Calculations on crystalline Cr3Nb on an amorphous ZrO2 substrate, with 4.5 interfacial O atoms per nm² with r2SCAN with HSE06 band edges (remark: a learned potential made the glass; doubtful) yield a φBp of 3.801 eV.

Calculations on I4/mcm Zr2Ni(101) on a Fm-3m PbS(100) substrate with r2SCAN+rVV10 with HSE06 band edges (remark: this method failed a lab check: a barrier's change between two metals on one substrate) yield a φBp of 0.25 eV.

With r2SCAN with HSE06 band edges, we obtain for Ni3Ti on an amorphous ZrO2 substrate (remark: a learned potential made the glass; doubtful) a φBp of 3.774 eV.

With r2SCAN with hybrid band edges, we obtain for amorphous B0.9Ti0.1O1.55 deposited on 4H-SiC (remark: a learned potential made the glass) a hole barrier height of 3.304 eV.

With r2SCAN with HSE06 band edges, we obtain for AlTa on an amorphous HfO2 substrate (remark: a learned potential made the glass; doubtful) a φBp of 4.33 eV.

Calculations on amorphous Al0.8Zr0.2O1.6 deposited on 4H-SiC with r2SCAN with hybrid band edges (remark: a learned potential made the glass) yield a hole barrier height of 2.56 eV.

Calculations on Ir3Cd on an amorphous ZrO2 substrate with r2SCAN with HSE06 band edges (remark: a learned potential made the glass; doubtful) yield a φBp of 3.726 eV.

Calculations on crystalline NbN on an amorphous HfO2 substrate with r2SCAN with HSE06 band edges (remark: a learned potential made the glass; doubtful) yield a φBp of 4.271 eV.

With r2SCAN with hybrid band edges, we obtain for amorphous La0.8Si0.2O1.6 on GaN (remark: a learned potential made the glass) a hole barrier height of 0.407 eV.

Calculations on crystalline Tl on an amorphous Al2O3 substrate with r2SCAN with HSE06 band edges (remark: a learned potential made the glass; doubtful) yield a φBp of 4.513 eV.

With r2SCAN with HSE06 band edges, we obtain for crystalline Nb3Pb on an amorphous Al2O3 substrate, with 2 interfacial O atoms per nm² (remark: a learned potential made the glass; doubtful) a φBp of 4.608 eV.

Calculations on Ca on ZnS(001) with r2SCAN with HSE06 band edges (remark: this method failed a lab check: a barrier's change between two contacts on one III–V crystal; this method failed a lab check: a barrier's change between two nitrides or other such compounds on Si or Ge) yield a φBp of 2.40 eV.

Calculations on single-layer BiOBr on an In(001) electrode with r2SCAN+rVV10 with HSE06 band edges (remark: this method failed a lab check: a barrier's change between two contacts, against spectra) yield a φBp of 3.46 eV.

With r2SCAN+rVV10 with HSE06 band edges, we obtain for P-6m2 MoP(0001) on a R-3m Ge4As2Te7(0001) substrate (remark: this method failed a lab check: a barrier's change between two metals on one substrate) a φBp of -0.0138 eV.

With r2SCAN with HSE06 band edges, we obtain for CaSn on an amorphous HfO2 substrate (remark: a learned potential made the glass; doubtful) a φBp of 4.573 eV.

Calculations on crystalline Re3Ir on an amorphous HfO2 substrate with r2SCAN with HSE06 band edges (remark: a learned potential made the glass; doubtful) yield a φBp of 3.506 eV.